Calculated properties

compound & symmetry & theory & result \\
\hline
Al2CoFe & P4/mmm & WC & conventional cell volume 45.92 Å³; number of atoms in the cell 4; volume per atom 11.48 Å³ \\
GaIn2Sb3 & I-4m2 & r²SCAN & conventional cell volume 396.5 Å³; number of formula units Z 2 \\
cubic TiCaO3 & Pm-3m & r²SCAN & conventional cell volume 57.15 Å³; number of atoms in the cell 5; volume per atom 11.43 Å³ \\
ZnHgCdTe3 & Cc & PET-OMat-S (machine-learned potential) & conventional cell volume (24 atoms) 818.4 Å³ \\
Pd5SrGe2 & Immm & GGA-PBEsol & conventional cell volume 279.1 Å³; number of atoms in the cell 16; volume per atom 17.45 Å³ \\
VAl3O6 & C2/c & r2SCAN+U & conventional cell volume (Z = 4) 394.8 Å³ \\
CO2 & P6322 & GGA-PBE & conventional cell volume (12 atoms) 107.5 Å³ \\
Nb3CuRbCl9 & P-1 & r²SCAN & conventional cell volume (28 atoms) 651.8 Å³; volume per atom 23.28 Å³ \\
Mg2ScCu3 & P4/mmm & MACE-MPA-0 (machine-learned potential) & conventional cell volume 97.33 Å³; number of formula units Z 1; volume per atom 16.22 Å³ \\
NiW2 & I4/mcm & r²SCAN & conventional cell volume 168.2 Å³; number of formula units Z 4 \\
C15H11CuN11 & P-1 & r2SCAN+rVV10 & conventional cell volume (Z = 2) 782.0 Å³ \\
Ga5Al3N8 & P3m1 & GGA-PBEsol & conventional cell volume (16 atoms) 176.6 Å³ \\
NaCm(CO3)2 & Pmc21 & r²SCAN & conventional cell volume 228.4 Å³; number of atoms in the cell 20 \\
Hf2In2O7 & C2/m & SevenNet-0 (machine-learned potential) & conventional cell volume 340.5 Å³; number of formula units Z 2; volume per atom 15.48 Å³ \\
InPb5Te4 & I4/mmm & r2SCAN+rVV10 & conventional cell volume (Z = 2) 666.6 Å³ \\
Sn3PbTeSe3 & Amm2 & PET-OMAD-S (machine-learned potential) & conventional cell volume (16 atoms) 452.5 Å³ \\
WSTe & F-43m & GGA-PBEsol & conventional cell volume 1047 Å³; number of atoms in the cell 48 \\
Tl2LaAcSe2S2 & P2/m & r2SCAN-L & conventional cell volume (Z = 1) 255.2 Å³; volume per atom 31.90 Å³ \\
Al3LuC3 & P63/mmc & r²SCAN & conventional cell volume 169.4 Å³; number of atoms in the cell 14; volume per atom 12.10 Å³ \\
NbTiO4 & I-4m2 & GGA-PBEsol & conventional cell volume 145.5 Å³; number of formula units Z 2 \\
ZrIn2Br6 & I4/m & r2SCAN+rVV10 & conventional cell volume 565.4 Å³; number of formula units Z 2 \\
Ta3TiSr4O12 & P4/mcc & r²SCAN & conventional cell volume (40 atoms) 514.4 Å³; volume per atom 12.86 Å³ \\
Ni & Fm-3m & DFT-LDA & conventional cell volume (4 atoms) 40.15 Å³; volume per atom 10.04 Å³ \\
RbPO3 & P21/c & r2SCAN+rVV10 & conventional cell volume 321.0 Å³; number of atoms in the cell 20 \\
Sn2Ca3O7 & I4/mmm & OFR2 & conventional cell volume 320.3 Å³; number of atoms in the cell 24; volume per atom 13.35 Å³ \\
AgCsSiCl6 & P-1 & r²SCAN & conventional cell volume (18 atoms) 542.5 Å³ \\
Tl2SrBa2AsP3 & Cm & r2SCAN+D3(BJ) & conventional cell volume 516.2 Å³; number of formula units Z 2 \\
ZrCaC4 & P-1 & r²SCAN & conventional cell volume (6 atoms) 78.54 Å³ \\
AlSr2SbSe5 & Cmc21 & r2SCAN+rVV10 & conventional cell volume (Z = 4) 965.9 Å³; volume per atom 26.83 Å³ \\
Ti8Ge & I4/mmm & r²SCAN & conventional cell volume (Z = 2) 301.7 Å³ \\
CaCN2 & R-3m & GGA-PBEsol & conventional cell volume (hexagonal axes, Z = 3) 171.7 Å³ \\
Bi3SbS4Te2 & Pm & optB86b-vdW & conventional cell volume (10 atoms) 283.5 Å³ \\